Within r²SCAN+rVV10, monoclinic Hf₂O₃Te [P2₁/c] is found to have a net magnetic moment of 0.00 μB/atom.

zinc oxide (101̄0) covered by TaRh₃ was studied in r2SCAN meta-GGA, where its interface energy equals 1.89 J/m².

orthorhombic GaTeY₂ [Cmcm] was studied in r²SCAN+rVV10, where its shear modulus equals 44.1 GPa, its Young's modulus equals 109 GPa, its Poisson ratio equals 0.24, its density equals 5.94 g/cm³, its hydrostatic bulk modulus equals 69.0 GPa and its universal anisotropy index equals 0.59.

Cu2ZnSnS4 [Pmn21] was studied in HSE06 hybrid DFT, where its calculated least direct gap equals 1.34 eV, its calculated band gap with spin-orbit coupling equals 1.34 eV, its density equals 4.51 g/cm³ and its energy above competing phases equals 7 meV/atom. Experiment gives Cu2ZnSnS4 (kesterite, I-4) a density of 4.547 g/cm³ (powder, X-ray density, X-ray diffraction).

Within HSE06 hybrid DFT, BaNiRuO6 [C2] is found to have a calculated least direct gap of 1.32 eV.

Within r²SCAN+rVV10, C8H10MnN12 [P-1] is found to have a net magnetic moment of 0.16 μB/atom.

Within r2SCAN meta-GGA, tetragonal AlCu₁₂Ga₃ [P4/mmm] is found to have an interband ε2 (3 eV) of 7.8 and an interband ε2 (5 eV) of 6.8.

Within r²SCAN+rVV10, tungsten trioxide (001) (P4/nmm) grown on lithium chloride (100) (Fm3̄m) is found to have a work of separation of 0.310 J/m², a shortest distance across of 2.03 Å and an interface dipole of -0.366 eV.

tetragonal La₃P₈Ru₈Y [P4/mmm] was studied in r2SCAN meta-GGA, where its absorption of a small sphere in water (400 to 700 nm) equals 15 μm²/μm³ and its absorption of a small sphere in water (700 to 1350 nm) equals 7.6 μm²/μm³.

trigonal C₃CrN₃Nb₅ [P3m1] was studied in r2SCAN meta-GGA, where its density equals 7.683 g/cm³, its mean distance to the nearest neighbour equals 2.188 Å, its lattice constant a equals 2.960 Å, its lattice constant c equals 16.94 Å and its mean distance from the Cr site to its 6 nearest neighbours equals 2.116 Å.

Within DFT (PBE), orthorhombic BaEr₂O₅Zn [Pnma] is found to have a formation energy of -2.89 eV/atom.

orthorhombic OY₆ [Pnma] was studied in r2SCAN meta-GGA (remark: metallic, and in good metals electrons carry most of the heat), where its bulk over shear modulus equals 1.80, its longitudinal sound speed equals 4.41 km/s, its transverse sound speed equals 2.49 km/s, its mean sound speed equals 2.77 km/s, its Debye temperature equals 272 K and its minimum lattice thermal conductivity equals 0.57 W/(m K).

Within r²SCAN+rVV10, monoclinic C₇H₇BrN₂O [P2₁] is found to have an electron density of states mass of 4.4 m_e, an effective density of conduction states at 300 K of 2.3e+20 per cm³, a distance to the next conduction band of 0.00 eV, a hole mass of 3.3 m_e, a hole density of states mass of 4.6 m_e and an effective density of valence states at 300 K of 2.5e+20 per cm³.

Within DFT (PBEsol), Sr_Co (site 3 of 3) in rhombohedral Co₃O₆Te [R3] (on 1 of 12 sublattice sites) (remark: not the ground state) is found to have a density of states within about 0.4 eV of the Fermi level of 0.760 states/eV per atom.

Within r²SCAN+rVV10, trigonal Ac₂Se₂Te [P3̄m1] is found to have an energy above hull of 18 meV/atom, a cohesive energy of 5.33 eV/atom, a density of 6.92 g/cm³ and a formation energy with spin-orbit coupling of -2.203 eV/atom.

Within PET-OMat-S (machine-learned potential), Cu2Si [Fm-3m] is found to have a lowest optical phonon at the zone centre (negative if imaginary) of 160.1 cm⁻¹.

triclinic Cl₈Cu₂SnTl [P1̄] was studied in r²SCAN+U+rVV10, where its energy above hull equals 47 meV/atom, its density equals 3.99 g/cm³ and its formation energy with spin-orbit coupling equals -0.942 eV/atom.

Within r2SCAN meta-GGA, cubic Al₃GaP₄ [P4̄3m] is found to have an elastic constant (C11) of 138 GPa, an elastic constant (C12) of 65.7 GPa and an elastic constant (C44) of 68.0 GPa.

tetragonal N₅NpRa₄ [I4] was studied in r2SCAN meta-GGA, where its calculated least direct gap equals 0.71 eV and its calculated band gap with spin-orbit coupling equals 0.43 eV.

The (001) surface of monoclinic FeMg₂NdO₆ [Pc] was studied in r2SCAN meta-GGA (remark: may be polar), where its surface energy equals 1.44 J/m2.

Within r2SCAN meta-GGA, zavaritskite (BiFO) is found to have a net magnetic moment of 0.00 μB/atom.

Within r²SCAN+D3(BJ), trigonal SSeSn [P3̄m1] is found to have a calculated smallest direct gap of 1.585 eV.

orthorhombic Ag₂BaS₄Sn [I222] (at the r2SCAN geometry) was studied in r²SCAN0, where its calculated band gap equals 2.30 eV. When Ag2BaS4Sn (I222) is measured, the band gap is 1.77 eV (orthorhombic, single crystal).

triclinic As₄Ca₂In₂Sr [P1] (Cm-type ordering) was studied in DFT (PBEsol), where its volume equals 27.5 Å³/atom.

hexagonal HfIr₆Si₄ [P6̄m2] was studied in r2SCAN meta-GGA, where its interband ε2 (3 eV) equals 16 and its interband ε2 (5 eV) equals 11.

Within r2SCAN meta-GGA, orthorhombic AuLaSi₂ [Cmcm] is found to have a plasma frequency of 3.51 eV, a rms Fermi velocity of 5.73 ×10⁵ m/s, a resistivity times mean free path of 24.9 ×10⁻¹⁶ Ω m², a lowest plasma frequency of 2.66 eV, a highest plasma frequency of 3.88 eV and a resistivity times mean free path along best axis of 20.3 ×10⁻¹⁶ Ω m².

Within HSE06 + spin-orbit coupling, hole-type charge carriers in tetragonal BaN₂Ti [P4/nmm] is found to have a highest power factor over relaxation time (300 K) of 30 ×10¹⁰ W/(m K² s), a highest power factor over relaxation time (600 K) of 61 ×10¹⁰ W/(m K² s) and a highest power factor over relaxation time (900 K) of 95 ×10¹⁰ W/(m K² s).

N_Si in tetragonal Al₂SiTe [I4̄2d] was studied in r²SCAN+rVV10 with HSE06 band edges (remark: further charges may be stable), where its zero phonon line (hole capture at charge -1) equals 1.27 eV, its relaxation energy (hole capture at charge -1) equals 0.41 eV, its mean phonon energy (hole capture at charge -1) equals 34 meV, its lower bound on the Huang Rhys factor (hole capture at charge -1) equals 12.1, its classical barrier to nonradiative capture (hole capture at charge -1) equals 0.45 eV and its emission peak if radiative (hole capture at charge -1) equals 0.86 eV.

orthorhombic Cd₃HgTe₄ [Fmm2] was studied in HSE06 hybrid DFT, where its calculated smallest direct gap equals 1.079 eV and its hole mass (harmonic mean over directions) equals 0.177 m_e. In experiments on Cd0.75Hg0.25Te (alloy, F-43m), the optical gap is 1.15 eV (film, electrodeposited as x = 0.72, annealed at 300 C with Hg loss, optical absorption).

Within r2SCAN meta-GGA, monoclinic Ag₃S₆Sc₂Y [C2/m] is found to have a gap slope with pressure of -151 meV/GPa, a calculated gap slope with log volume of 4.29 eV and a hydrostatic bulk modulus of 28.4 GPa.

Within r2SCAN meta-GGA, tetragonal Al₄FeMn₃ [P4/mmm] is found to have a bulk modulus of 105 GPa.

Mg_Sr in monoclinic MgN₅O₂P₃Sr [P2₁/c] was studied in r²SCAN with HSE06 band edges, where its zero phonon line (hole capture at charge -1) equals 5.03 eV, its relaxation energy (hole capture at charge -1) equals 1.08 eV, its mean phonon energy (hole capture at charge -1) equals 60 meV, its lower bound on the Huang Rhys factor (hole capture at charge -1) equals 18.0, its classical barrier to nonradiative capture (hole capture at charge -1) equals 3.61 eV and its emission peak if radiative (hole capture at charge -1) equals 3.95 eV.